At the r²SCAN+rVV10 level, Bi₂In₅ (space group C2/m) shows a convex hull distance ΔE_hull of 41 meV/atom, an atomization energy per atom of 2.60 eV atom⁻¹, a total DOS at the Fermi energy of 0.44 per eV per atom, a γ_band of 7.28 mJ/(mol K²), a ρ_calc of 8.06 g/cm^3 and a formation energy E_f calculated with spin–orbit coupling (SOC) of 0.020 eV atom⁻¹.
At the r2SCAN meta-GGA level, AuInY₂ (space group Fm3̄m) shows a convex hull distance ΔE_hull of 70 meV/atom, an atomization energy per atom of 4.24 eV atom⁻¹, a total DOS at the Fermi energy of 0.51 per eV per atom, a γ_band of 4.76 mJ/(mol K²), a ρ_calc of 8.13 g/cm^3 and a formation energy E_f calculated with spin–orbit coupling (SOC) of -0.736 eV atom⁻¹.
At the PBEsol+DMFT level, VZnHgGa (space group Pmmm) shows a linear specific heat coefficient γ of 13.852 mJ/(mol K²).
According to PBEsol+DMFT, Sc2MoAl2Ga (space group C2/m) has a linear specific heat coefficient γ of 12.798 mJ/(mol K²).
According to r2SCAN meta-GGA, FeMnPd₃ (space group C2/m) has a convex hull distance ΔE_hull of 41 meV/atom, an atomization energy per atom of 4.32 eV atom⁻¹, a total DOS at the Fermi energy of 0.48 per eV per atom, a γ_band of 5.60 mJ/(mol K²) and a ρ_calc of 9.90 g/cm^3.
According to PBEsol+DMFT, BaFe₂Si₂ (space group I4/mmm) has a linear specific heat coefficient γ of 11.070 mJ/(mol K²).
According to PBEsol+DMFT, CrCo3 (space group Pm-3m) has a linear specific heat coefficient γ of 33.732 mJ/(mol K²).
At the r2SCAN meta-GGA level, Co₄GaNi₁₅ (space group P4/mmm) shows a convex hull distance ΔE_hull of 22 meV/atom, an atomization energy per atom of 4.62 eV atom⁻¹, a total DOS at the Fermi energy of 0.93 per eV per atom, a γ_band of 43.8 mJ/(mol K²) and a ρ_calc of 9.18 g/cm^3.
At the PBEsol+DMFT level, C₃Ta₂Ti₂ (space group P1̄) shows a linear specific heat coefficient γ of 4.557 mJ/(mol K²).
At the r2SCAN meta-GGA level, CuHfIr₂ (space group P4/mmm) shows a convex hull distance ΔE_hull of 51 meV/atom, an atomization energy per atom of 6.77 eV atom⁻¹, a total DOS at the Fermi energy of 0.87 per eV per atom, a γ_band of 8.16 mJ/(mol K²), a ρ_calc of 17.51 g/cm^3 and a formation energy E_f calculated with spin–orbit coupling (SOC) of -0.639 eV atom⁻¹.
At the r²SCAN+rVV10 level, GaO₈Pt₃ (space group R3̄m) shows a lattice vibrational entropy at 50 K of 19 J/(mol K), a lattice vibrational entropy at 100 K of 55 J/(mol K), a lattice vibrational entropy at 200 K of 134 J/(mol K), a lattice vibrational entropy at 298 K of 210 J/(mol K), a lattice vibrational entropy at 600 K of 384 J/(mol K) and a lattice vibrational entropy at 1000 K of 529 J/(mol K).
According to r2SCAN meta-GGA, iron-cobalt-boron glass (49 at.% Fe, 27 at.% Co and 24 at.% B) (remark: a learned potential made the glass) has a vibrational entropy at 300 K of 2.87 k_B per atom and a vibrational zero-point energy of 51.1 meV/atom.
At the r2SCAN meta-GGA level, olivine-type GeNaO₄Tb shows a heat capacity at constant volume (50 K) of 23.8 J/(mol K), a heat capacity at constant volume (100 K) of 63.0 J/(mol K), a heat capacity at constant volume (200 K) of 111.3 J/(mol K), a heat capacity at constant volume (298 K) of 135.8 J/(mol K), a heat capacity at constant volume (600 K) of 161.7 J/(mol K) and a heat capacity at constant volume (1000 K) of 170.1 J/(mol K).
According to r2SCAN meta-GGA, AlGa₂Hf₂ (space group Fdd2) has a convex hull distance ΔE_hull of 0.0 meV/atom, an atomization energy per atom of 4.97 eV atom⁻¹, a total DOS at the Fermi energy of 0.48 per eV per atom, a γ_band of 5.60 mJ/(mol K²), a ρ_calc of 9.95 g/cm^3 and a formation energy E_f calculated with spin–orbit coupling (SOC) of -0.567 eV atom⁻¹.
According to PBEsol+DMFT, Ge₂V (space group I4/mmm) has a linear specific heat coefficient γ of 3.660 mJ/(mol K²).
At the r²SCAN+rVV10 level, CdK₂Te₄U (space group P2/m) shows a convex hull distance ΔE_hull of 46 meV/atom, an atomization energy per atom of 3.40 eV atom⁻¹, a total DOS at the Fermi energy of 0.29 per eV per atom, a γ_band of 5.36 mJ/(mol K²), a ρ_calc of 5.59 g/cm^3 and a formation energy E_f calculated with spin–orbit coupling (SOC) of -1.002 eV atom⁻¹.
According to r2SCAN meta-GGA, Al₂Au₄SrZn (space group R3̄m) has a convex hull distance ΔE_hull of 97 meV/atom, an atomization energy per atom of 3.50 eV atom⁻¹, a total DOS at the Fermi energy of 0.32 per eV per atom, a γ_band of 6.08 mJ/(mol K²), a ρ_calc of 10.46 g/cm^3 and a formation energy E_f calculated with spin–orbit coupling (SOC) of -0.499 eV atom⁻¹.
According to r2SCAN meta-GGA, Er₄Ge₆Ir₇ (space group Im3̄m) has a heat capacity at constant volume (50 K) of 139 J/(mol K), a heat capacity at constant volume (100 K) of 289 J/(mol K), a heat capacity at constant volume (200 K) of 381 J/(mol K), a heat capacity at constant volume (298 K) of 403 J/(mol K), a heat capacity at constant volume (600 K) of 418 J/(mol K) and a heat capacity at constant volume (1000 K) of 422 J/(mol K).
At the DFT (PBEsol) level, WN (space group Pm-3m) shows a min. optical phonon freq. at Γ (imag. as negative) of 134.7 1/cm, an orientation-averaged linear thermal expansion coefficient αL(300 K) of 4.175 ×10⁻⁶ K⁻¹, an overall Grueneisen parameter (T = 300 K) of 1.722, a heat capacity Cp at 300 K of 37.80 J/(mol K) and a S(298.15 K) of 41.52 J/(mol K).
According to DFT (PBEsol), delta′-NbN (space group P63/mmc) has a min. optical phonon freq. at Γ (imag. as negative) of 176.6 1/cm, an orientation-averaged linear thermal expansion coefficient αL(300 K) of 4.720 ×10⁻⁶ K⁻¹, a linear thermal expansivity normal to the c-axis at 300 K of 6.176 ×10⁻⁶ K⁻¹, a c-axis coefficient of thermal expansion (CTE) at 300 K of 1.809 ×10⁻⁶ K⁻¹, an overall Grueneisen parameter (T = 300 K) of 1.651 and a heat capacity Cp at 300 K of 37.18 J/(mol K). In experiments on NbN (fcc, Fm-3m), the linear thermal expansion coefficient is 10.1 10⁻⁶/K. In experiments on NbN (phase not stated), the linear thermal expansion coefficient is 10.1 10⁻⁶/K (293 to 543 K) and the heat capacity is 43.35 J/(mol K) (298 K).
At the PBEsol+DMFT level, the (10-10) surface of HfZr2Co3 (space group P-3m1) (7.7 Å film) shows a linear specific heat coefficient γ of 16.686 mJ/(mol K²).
At the a learned potential, harmonic, at constant volume, without any electrons' part, on a structure that the potential relaxed and DFT didn't level, CaO₆Pb₂Sr (space group R3) shows a harmonic vibrational heat capacity at T = 298 K using a machine-learning force field (MLFF) of 204 J/(mol K).
At the PBEsol+DMFT level, La2TiZnAs2O2 (space group P-4m2) shows a linear specific heat coefficient γ of 13.152 mJ/(mol K²).
According to r2SCAN meta-GGA, Cu₂MgY₆ (space group Immm) has a convex hull distance ΔE_hull of 23 meV/atom, an atomization energy per atom of 3.91 eV atom⁻¹, a total DOS at the Fermi energy of 0.84 per eV per atom, a γ_band of 17.91 mJ/(mol K²) and a ρ_calc of 4.68 g/cm^3.
According to r2SCAN meta-GGA, LiRa2RuO6 (space group Fm-3m) has a convex hull distance ΔE_hull of 1 meV/atom, an atomization energy per atom of 4.80 eV atom⁻¹, a total DOS at the Fermi energy of 0.30 per eV per atom, a γ_band of 7.0 mJ/(mol K²), a ρ_calc of 7.85 g/cm^3 and a formation energy E_f calculated with spin–orbit coupling (SOC) of -2.020 eV atom⁻¹.
According to PET-OMAD-S (machine-learned potential), Sr2TiNbO6 (space group I4/m) has a min. optical phonon freq. at Γ (imag. as negative) of 49.53 1/cm, an orientation-averaged linear thermal expansion coefficient αL(300 K) of 9.219 ×10⁻⁶ K⁻¹, a linear thermal expansivity normal to the c-axis at 300 K of 14.56 ×10⁻⁶ K⁻¹, a c-axis coefficient of thermal expansion (CTE) at 300 K of -1.458 ×10⁻⁶ K⁻¹, an overall Grueneisen parameter (T = 300 K) of 1.736 and a heat capacity Cp at 300 K of 204.4 J/(mol K).
At the PBEsol+DMFT level, Fe₂LaPSi (space group I4mm) shows a linear specific heat coefficient γ of 9.255 mJ/(mol K²).
According to PBEsol+DMFT, Cu₂LuO₄ (space group I4₁/a) has a linear specific heat coefficient γ of 20.993 mJ/(mol K²).
At the PET-MAD, harmonic, at constant volume, on a structure that the potential relaxed and DFT didn't level, AuF₃Sn (space group P1̄) shows a harmonic vibrational heat capacity at T = 298 K using a machine-learning force field (MLFF) of 110.0 J/(mol K).
At the r2SCAN meta-GGA level, CrFe₂Ni₅ (space group I4/mmm) shows a convex hull distance ΔE_hull of 74 meV/atom, an atomization energy per atom of 4.55 eV atom⁻¹, a total DOS at the Fermi energy of 0.67 per eV per atom, a γ_band of 12.72 mJ/(mol K²) and a ρ_calc of 8.50 g/cm^3.
According to r2SCAN meta-GGA, Au₅Sc₃ (space group P6̄2m) has a convex hull distance ΔE_hull of 88 meV/atom, an atomization energy per atom of 4.43 eV atom⁻¹, a total DOS at the Fermi energy of 0.57 per eV per atom, a γ_band of 10.80 mJ/(mol K²), a ρ_calc of 12.11 g/cm^3 and a formation energy E_f calculated with spin–orbit coupling (SOC) of -0.819 eV atom⁻¹.
At the r2SCAN meta-GGA level, amorphous Co88Zr12 (remark: a learned potential made the glass) shows a vibrational entropy at 300 K of 3.73 k_B per atom and a vibrational zero-point energy of 34.4 meV/atom.